DFT results

Within r²SCAN, Al on Zr's site next to N on O's site in monoclinic ZrO2 (P21/c) (remark: Al_Zr–N_O(+6) has rearranged away from the named sites; Al_Zr–N_O(+6) may not be converged) is found to have a metastable (5+/6+) transition level above the valence band of 0.33 eV. Within r²SCAN, VRuIr2 (Ama2) is found to have a ⟨q_Bader⟩(V) of 1.31 e, a ⟨q_Bader⟩(Ru) of -0.13 e and a ⟨q_Bader⟩(Ir) of -0.59 e. Within HISS, AlLi7 (P-1) is found to have a calculated band gap E_g of 0.00 eV. Hf5Fe4Zn (P4/mmm) was studied in r²SCAN, where its nearest-neighbour bond length d(Hf–Fe) equals 2.69 Å and its nearest-neighbour bond length d(Hf–Zn) equals 2.85 Å. Within PET-OMat-S (machine-learned potential), MoRh3Ti4 (P4/mmm) is found to have a lowest zone-centre optic mode frequency (negative when imaginary) of 66.51 cm^-1. Within r2SCAN on a learned potential's paths, Sr migration by the vacancy mechanism in Sr3W2O9 (C2/c) (charge: 2, path: the easiest) is found to have a migration energy barrier of 1.04 eV. InAs0.75P0.125Sb0.125/Al0.25Ga0.75As0.25Sb0.75 on GaAs0.25Sb0.75(110) was studied in HSE06 + spin-orbit coupling, where its conduction band offset of the second layer with respect to the first layer equals 0.857 eV, its valence band offset of the first layer with respect to the second layer equals -0.229 eV, its calculated E_g(first layer) equals 0.302 eV and its calculated E_g(second layer) equals 0.930 eV. Within HSE06 + spin-orbit coupling, n-type conduction in BaGeO6Te (P-31c) is found to have a thermopower S with 1e+18 carriers/cm³ at 600 K of -492 μV/K, a thermopower S with 1e+19 carriers/cm³ at 600 K of -296 μV/K and a thermopower S with 1e+20 carriers/cm³ at 600 K of -125 μV/K. Within r²SCAN, LaO12Sc4Y3 (Pm) is found to have a frequency of the strongest IR mode of 379 cm^-1, an absolute infrared intensity of the most intense band of 2525 km/mol, a total integrated IR intensity of 21473 km/mol and a highest polar longitudinal optical phonon frequency of 695 cm^-1. Within r²SCAN, ordered Hf0.5Zr0.5O2 (I-4m2) is found to have a lowest zone-centre optic mode frequency (negative when imaginary) of 133.1 cm^-1, a κ_l,avg (300 K) of 15.62 W/m·K, a lattice contribution to the thermal conductivity normal to the c axis at 300 K of 19.42 W/m·K, a c-axis lattice thermal conductivity at 300 K of 8.027 W/m·K and an average lattice thermal conductivity of the isotopically pure crystal at 300 K of 15.75 W/m·K. AuSbTe (C2/c) was studied in HSE06 + spin-orbit coupling, where its undoped electrical conductivity over relaxation time along the best-conducting direction at 300 K equals 0.0054 ×10¹⁸ per Ω m s, its undoped electrical conductivity over relaxation time along the best-conducting direction at 600 K equals 0.68 ×10¹⁸ per Ω m s, its undoped electrical conductivity over relaxation time along the best-conducting direction at 900 K equals 4.1 ×10¹⁸ per Ω m s, its second-largest eigenvalue of the σ/τ tensor at zero doping and 300 K equals 0.0028 ×10¹⁸ per Ω m s, its second-largest eigenvalue of the σ/τ tensor at zero doping and 600 K equals 0.34 ×10¹⁸ per Ω m s and its second-largest eigenvalue of the σ/τ tensor at zero doping and 900 K equals 2.0 ×10¹⁸ per Ω m s. W3Pb (Pm-3n) was studied in PBEsol, where its formation energy equals 0.75 eV/atom.